First-principles data

r2SCAN predicts that As2MnZn2 in P-3m1, No. 164 has a volume of the conventional unit cell of 93.00 Å³, a number of formula units Z of 1 and a volume per atom of 18.60 Å³.
PBEsol predicts that CNbSnTi in P6_3mc, No. 186 has a volume of the conventional unit cell of 119.4 Å³, a number of formula units Z of 2 and a volume per atom of 14.93 Å³.
PBEsol predicts that Cd3MgS4 in P-4m2, No. 115 has a volume of the conventional unit cell of 193.6 Å³ and a number of formula units Z of 1.
PBEsol gives CuI6K2Pb in Fm-3m, No. 225 a volume of the conventional unit cell (Z = 4) of 1568 Å³.
TM predicts that ZrPtO4 in I41md has a volume of the conventional unit cell (24 atoms) of 289.1 Å³.
LDA predicts that Al2Ti in I4/mmm, No. 139 has a volume of the conventional unit cell (Z = 2) of 91.85 Å³ and a volume per atom of 15.31 Å³.
PBEsol predicts that S3SeZr2 in Imm2, No. 44 has a volume of the conventional unit cell of 556.9 Å³ and a number of formula units Z of 4.
rev-vdW-DF2 gives SSeSn2 in Pmc2_1, No. 26 a volume of the conventional unit cell of 208.1 Å³, a number of formula units Z of 2 and a volume per atom of 26.02 Å³.
HSE06 gives demicheleite-(I) (bismuth sulfoiodide) a volume of the conventional unit cell of 397.3 Å³ and a number of formula units Z of 4.
r2SCAN+D3(BJ) gives BiCdGeP in I2_12_12_1, No. 24 a volume of the conventional unit cell (Z = 4) of 438.4 Å³ and a volume per atom of 27.40 Å³.
r2SCAN predicts that Rh5Sb3Y2 in Cmc2_1, No. 36 has a volume of the conventional unit cell (Z = 4) of 766.0 Å³.
PBEsol gives BaBiLi in P4/nmm, No. 129 a volume of the conventional unit cell of 188.9 Å³, a number of atoms in the cell of 6 and a volume per atom of 31.48 Å³.
r2SCAN gives Ga4Mn2Mo3Ru6Sc in R-3m, No. 166 a volume of the conventional unit cell (hexagonal axes, 48 atoms) of 687.4 Å³.
MACE-MPA-0 (machine-learned potential) gives BaInAlTe4 in P4/nbm a volume of the conventional unit cell of 551.5 Å³ and a number of formula units Z of 2.
r2SCAN+SOC gives AgF (silver(I) fluoride) in P6_3/mmc, No. 194 a volume of the conventional unit cell of 56.61 Å³ and a number of atoms in the cell of 4.
PBEsol gives AlBiN3Sc in P3m1, No. 156 a volume of the conventional unit cell of 71.32 Å³, a number of formula units Z of 1 and a volume per atom of 11.89 Å³.